Simulation summary

Compound & Space group & Functional & Result \\
\hline
trigonal BaCd2P2 & P-3m1 & DFT-PBEsol & cell volume V 123.8 Å³; number of formula units Z 1; volume per atom 24.76 Å³ \\
cubic Pd & Im-3m & EAM (force field) & unit cell volume (2 atoms) 30.34 Å³ \\
CaMg2Sn3 & Cmmm & DFT-r2SCAN & cell volume 296.3 Å³; number of atoms in the cell 12 \\
cubic Cu4As6N12O & I-43m & DFT-r2SCAN & cell volume V (Z = 2) 590.4 Å³ \\
orthorhombic Rb2CuVS4 & Fddd & optB86b-vdW & unit-cell volume 1658 Å³; number of atoms in the cell 64; volume per atom 25.91 Å³ \\
orthorhombic HoFe4Ge2 & Pnnm & DFT-PBE & cell volume (14 atoms) 202.3 Å³ \\
trigonal Pb2BiAsF4 & P3m1 & rev-vdW-DF2 & conventional cell volume 173.1 Å³; number of atoms in the cell 8 \\
orthorhombic Ti3MoSi2 & Fmm2 & MS-B86bl & cell volume V (24 atoms) 363.7 Å³ \\
trigonal TeSbBr & P3m1 & PET-OMat-S+D3(BJ) (machine-learned potential) & cell volume (3 atoms) 97.19 Å³ \\
hexagonal BeSe & P63mc & HSE06+D3 & unit cell volume 65.56 Å³; number of atoms in the cell 4 \\
monoclinic Cs2Li2Cd2Te3Se & C2 & optB88-vdW & conventional cell volume 664.8 Å³; number of atoms in the cell 20; volume per atom 33.24 Å³ \\
YGaTe3 & Cmc21 & optB88-vdW & cell volume 699.4 Å³; number of atoms in the cell 20 \\
CuAu-type NbIr & - & WC & unit cell volume 31.23 Å³; number of formula units Z 1 \\
AuSn2Sb & R-3m & SCAN+rVV10 & conventional cell volume (hexagonal axes) 300.0 Å³; number of atoms in the cell 12 \\
tetragonal Ag3BiSe4 & I-42m & vdW-DF-cx & cell volume 449.9 Å³; number of formula units Z 2; volume per atom 28.12 Å³ \\
Rb2HgSe & Fm-3m & r2SCAN+rVV10 & unit cell volume (Z = 4) 542.9 Å³ \\